DFT results

Formula, Symmetry, Method, Result
C5H4ClNO3S, "P21/c, No. 14", r2SCAN+rVV10, electron mass (along b) 2.2 m_e; electron mass (at 9° from the normal to the ab plane) 2.4 m_e; electron mass (at 9° from a) 3.2 m_e
C11H14BCoF4, "Cc, No. 9", r2SCAN+rVV10, electron mass (at 19° from the normal to the bc plane) 0.89 m_e; electron mass (at 19° from c) 1.9 m_e; electron mass (along b) 12 m_e
Sn2B2O5, "P1, No. 1", r²SCAN, electron mass (at 17° from the normal to the ac plane) 0.84 m_e; electron mass (at 2° from the normal to the ab plane) 1.2 m_e; electron mass (at 14° from a) 3.1 m_e
K2Ag2TeO6, "C2/m, No. 12", r²SCAN, electron mass (along b) 4.3 m_e; electron mass (along a) 7.4 m_e
Be3(PO4)2, "C2/c, No. 15", r²SCAN, electron mass (at 5° from c) 0.51 m_e; electron mass (at 5° from the normal to the bc plane) 0.53 m_e; electron mass (along b) 0.57 m_e
TlLu2F7, Cmmm, r²SCAN, electron mass (along a) 0.82 m_e; electron mass (along c) 0.89 m_e; electron mass (along b) 1.7 m_e
KNa4F5, "C2/m, No. 12", r²SCAN, electron mass (along b) 0.56 m_e; electron mass (at 14° from [101]) 0.57 m_e; electron mass (at 4° from [10−1]) 0.58 m_e
Sb2Si3O9, "P63/m, No. 176", r2SCAN+rVV10, electron mass (in the ab plane) 3.8 m_e; electron mass (along c) 0.73 m_e